DFT results

Task: estimate the r²SCAN result for Sc2WO6 (space group P42/mnm).
Answer: volume 11.7 Å³/atom

Task: estimate the r2SCAN+rVV10 result for Cs2 Ge1 I4 (space group Fmm2, no. 42).
Answer: volume 46.3 Å³/atom

Task: estimate the SevenNet-l3i5 (machine-learned potential) result for Cd1 Cs1 H3 (space group Pm-3m, no. 221).
Answer: volume 16.3 Å³/atom

Q: What does r²SCAN give for Lu1 Pt2 Th1 (space group Pmmn, no. 59)?
A: The density is 14.54 g/cm³, the energy above competing phases is 7 meV/atom, the cohesive energy is 6.76 eV/atom and the states at Fermi level is 0.60 per eV per atom.

Task: estimate the HSE06 result for NaAs4O6Br (space group P6/mmm).
Answer: calculated least direct gap 4.54 eV

Task: estimate the r2SCAN+rVV10 result for Al1 Na1 O7 P2 (space group P21/c, no. 14).
Answer: lowest optical vibration at Γ 14 cm⁻¹ and highest vibration at Γ, with the longitudinal shift 1327 cm⁻¹

Q: What does r2SCAN+D4 give for Li2 N7 Ti3 (space group R-3m, no. 166)?
A: The volume is 9.5 Å³/atom.

Task: estimate the r²SCAN result for ReRuAl2 (space group P4/nmm).
Answer: magnetic moment 0.00 μB/atom

Q: What does PET-OMAD-S (machine-learned potential) give for Cd1 Pb1 Te2 (space group Pmn21, no. 31) (remark: doubtful: it relaxed to a cell whose proportions differ from the given one's by over 8%)?
A: The shear modulus (Hill average) is 15.47 GPa and the Young's modulus (Hill average) is 38.75 GPa.

Q: What does r²SCAN give for CoPd4P (space group Cmcm)?
A: The largest atomic moment is 2.21 μB, the magnetisation is 0.31 T, the size of the spin polarisation at Fermi level is 2 % and the lead of parallel spins over the best other order is 18.5 meV per magnetic atom.

Task: estimate the the learned potential PET-MAD (on structures that it relaxed and DFT didn't) result for Sr2MgGe2O7 melilite (ion: Cu, by: interstitial).
Answer: migration barrier for interstitial Cu, by a learned potential 1.44 eV and migration barrier for interstitial Cu in all three directions, by a learned potential 1.47 eV

Task: estimate the HSE06 result for Ca6 Ge1 O18 Ti5 (space group P21, no. 4).
Answer: calculated band gap 4.16 eV